[r2SCAN+rVV10] yttrium gallium sulfide (YGaS3) (Ama2): average atomic basin volume of yttrium from Bader analysis = 14.3 Å3, average atomic basin volume of gallium from Bader analysis = 12.9 Å3, average atomic basin volume of sulfur from Bader analysis = 31.9 Å3
[r2SCAN+rVV10] Ru(NH3)4(HSO3)2 (P21/c): average atomic basin volume of ruthenium from Bader analysis = 13.7 Å3, average atomic basin volume of oxygen from Bader analysis = 15.8 Å3, average atomic basin volume of nitrogen from Bader analysis = 13.5 Å3, average atomic basin volume of hydrogen from Bader analysis = 3.0 Å3, average atomic basin volume of sulfur from Bader analysis = 7.8 Å3
[r2SCAN meta-GGA] SrCa2Ga2 (P4/mbm): average atomic basin volume of strontium from Bader analysis = 29.9 Å3, average atomic basin volume of calcium from Bader analysis = 17.2 Å3, average atomic basin volume of gallium from Bader analysis = 42.8 Å3
[r2SCAN+rVV10] Tl3SeAt (R-3m): average atomic basin volume of thallium from Bader analysis = 30.7 Å3, average atomic basin volume of selenium from Bader analysis = 33.9 Å3, average atomic basin volume of astatine from Bader analysis = 51.9 Å3
[r2SCAN meta-GGA] intermetallic Cs3RbZn2Sn2 (Pm): average atomic basin volume of cesium from Bader analysis = 44.2 Å3, average atomic basin volume of rubidium from Bader analysis = 34.5 Å3, average atomic basin volume of zinc from Bader analysis = 32.2 Å3, average atomic basin volume of tin from Bader analysis = 56.2 Å3
[r2SCAN meta-GGA] Na3B5O8S (P2_1/c): average atomic basin volume of sodium from Bader analysis = 9.2 Å3, average atomic basin volume of boron from Bader analysis = 1.5 Å3, average atomic basin volume of oxygen from Bader analysis = 15.3 Å3, average atomic basin volume of sulfur from Bader analysis = 36.8 Å3
[r2SCAN meta-GGA] intermetallic MgTi4Rh5 (P4/mmm): average atomic basin volume of magnesium from Bader analysis = 5.4 Å3, average atomic basin volume of titanium from Bader analysis = 9.4 Å3, average atomic basin volume of rhodium from Bader analysis = 21.0 Å3
[r2SCAN meta-GGA] sodium scandium zirconium sulfide (Na2Sc2ZrS6) (C2/m): average atomic basin volume of sodium from Bader analysis = 9.3 Å3, average atomic basin volume of scandium from Bader analysis = 10.0 Å3, average atomic basin volume of zirconium from Bader analysis = 12.3 Å3, average atomic basin volume of sulfur from Bader analysis = 31.5 Å3
[r2SCAN meta-GGA] TiTaFe2 (Fm-3m): average atomic basin volume of titanium from Bader analysis = 9.6 Å3, average atomic basin volume of tantalum from Bader analysis = 15.2 Å3, average atomic basin volume of iron from Bader analysis = 15.1 Å3
[r2SCAN meta-GGA] CrCmPoO6 (P-31c): average atomic basin volume of chromium from Bader analysis = 7.2 Å3, mean Bader volume per curium atom = 17.8 Å3, average atomic basin volume of polonium from Bader analysis = 12.7 Å3, average atomic basin volume of oxygen from Bader analysis = 14.0 Å3
[r2SCAN meta-GGA] intermetallic Ca2Cu (Pnma): average atomic basin volume of calcium from Bader analysis = 18.1 Å3, average atomic basin volume of copper from Bader analysis = 48.3 Å3
[r2SCAN meta-GGA] CuAu2GeSe4 (I-4): average atomic basin volume of copper from Bader analysis = 14.9 Å3, average atomic basin volume of gold from Bader analysis = 25.9 Å3, average atomic basin volume of germanium from Bader analysis = 17.0 Å3, average atomic basin volume of selenium from Bader analysis = 26.4 Å3
[r2SCAN meta-GGA] strontium hafnium oxide (SrHfO3) (R-3c): average atomic basin volume of strontium from Bader analysis = 16.5 Å3, average atomic basin volume of hafnium from Bader analysis = 9.7 Å3, average atomic basin volume of oxygen from Bader analysis = 14.1 Å3
[r2SCAN meta-GGA] yttrium phosphide (Y6P5) (C2/m): average atomic basin volume of yttrium from Bader analysis = 17.8 Å3, average atomic basin volume of phosphorus from Bader analysis = 31.4 Å3
[r2SCAN meta-GGA] YCuSn2 (P4/nmm): average atomic basin volume of yttrium from Bader analysis = 16.4 Å3, average atomic basin volume of copper from Bader analysis = 16.2 Å3, average atomic basin volume of tin from Bader analysis = 28.6 Å3
[r2SCAN meta-GGA] Mg2Rh2In3 (C2/m): average atomic basin volume of magnesium from Bader analysis = 7.0 Å3, average atomic basin volume of rhodium from Bader analysis = 27.5 Å3, average atomic basin volume of indium from Bader analysis = 22.8 Å3